First-principles data

Compound & Symmetry & Functional & Result \\
\hline
F$_6$K$_2$Te & P4$_2$/mnm & r2SCAN & density of states effective mass for electrons 12 m0; effective DOS N$_c$ (T = 300 K) 1.1e+21 cm^-3; energy difference between the first and second conduction bands 0.00 eV; effective mass (holes) 12 m0; m$_h$* (DOS) 20 m0; 300 K effective density of valence-band states N$_V$ 2.2e+21 cm^-3 \\
Cs$_4$Mo$_4$O$_{16}$Th & P2/c & r2SCAN & density of states effective mass for electrons 10 m0; effective DOS N$_c$ (T = 300 K) 7.9e+20 cm^-3; energy difference between the first and second conduction bands 0.00 eV; effective mass (holes) 18 m0; m$_h$* (DOS) 10 m0; 300 K effective density of valence-band states N$_V$ 7.9e+20 cm^-3 \\
CsH$_2$ & C2/m & r2SCAN & density of states effective mass for electrons 2.6 m0; effective DOS N$_c$ (T = 300 K) 1.1e+20 cm^-3; energy difference between the first and second conduction bands 1.07 eV; effective mass (holes) 1.7 m0; m$_h$* (DOS) 3.1 m0; 300 K effective density of valence-band states N$_V$ 1.4e+20 cm^-3 \\
Ca$_2$NaPuTe$_4$ & P2/m & r²SCAN+rVV10 & density of states effective mass for electrons 12 m0; effective DOS N$_c$ (T = 300 K) 1e+21 cm^-3; separation between the lowest conduction band and the next one of the same spin 0.06 eV; effective mass (holes) 0.52 m0; m$_h$* (DOS) 0.57 m0; 300 K effective density of valence-band states N$_V$ 1.1e+19 cm^-3 \\
BCoH$_2$O$_6$P & P3$_1$21 & r²SCAN+U & density of states effective mass for electrons 25 m0; effective DOS N$_c$ (T = 300 K) 3.1e+21 cm^-3; separation between the lowest conduction band and the next one of the same spin 0.00 eV; energy separation to the opposite-spin conduction band minimum 1.35 eV; m$_h$* (DOS) 17 m0; 300 K effective density of valence-band states N$_V$ 1.7e+21 cm^-3 \\
BaO$_6$Sr$_2$Te & R$\bar{3}$ & r2SCAN & density of states effective mass for electrons 0.45 m0; effective DOS N$_c$ (T = 300 K) 7.7e+18 cm^-3; energy difference between the first and second conduction bands 0.95 eV; effective mass (holes) 2.8 m0; m$_h$* (DOS) 5.3 m0; 300 K effective density of valence-band states N$_V$ 3.1e+20 cm^-3 \\
H$_6$KMg$_2$Rb & P4/mmm & r2SCAN & density of states effective mass for electrons 0.37 m0; effective DOS N$_c$ (T = 300 K) 5.6e+18 cm^-3; energy difference between the first and second conduction bands 1.30 eV; effective mass (holes) 0.75 m0; m$_h$* (DOS) 1.7 m0; 300 K effective density of valence-band states N$_V$ 5.7e+19 cm^-3 \\
C$_{10}$H$_8$ClCuN$_2$S & P$\bar{1}$ & r²SCAN+rVV10 & density of states effective mass for electrons 7.8 m0; effective DOS N$_c$ (T = 300 K) 5.5e+20 cm^-3; energy difference between the first and second conduction bands 0.06 eV; effective mass (holes) 13 m0; m$_h$* (DOS) 10 m0; 300 K effective density of valence-band states N$_V$ 8.4e+20 cm^-3 \\